Calculations on PbSnO2 (P4/nmm) with PET-MAD-S 1.6+D3(BJ) (machine-learned potential) yield a cell volume of 154.9 Å³ and a number of atoms in the cell of 8.
Calculations on Ca3Fe12Ti16GeO48 (Cm) with r2SCAN+U yield a cell volume (Z = 2) of 1680 Å³.
With PBEsol, we obtain for MgPbP<sub>2</sub> (I-42d) a cell volume (16 atoms) of 419.3 Å³.
With HSEsol, we obtain for wurtzite MgS (P63mc) a cell volume (4 atoms) of 89.28 Å³.
With PET-OMat-S+D3(BJ) (machine-learned potential), we obtain for Al<sub>2</sub>NP (R3m) a cell volume (hexagonal axes, 12 atoms) of 177.4 Å³.
With r2SCAN+rVV10, we obtain for Au<sub>3</sub>SnBi<sub>2</sub> (Cmcm) a cell volume of 584.4 Å³ and a number of formula units Z of 4.
With PBEsol, we obtain for Hf<sub>15</sub>RuGe<sub>16</sub> (Cm) a cell volume of 1130 Å³ and a number of atoms in the cell of 64.
With PBEsol, we obtain for Mg<sub>3</sub>Al<sub>2</sub>O<sub>6</sub> (R3m) a cell volume (hexagonal axes, 33 atoms) of 347.0 Å³.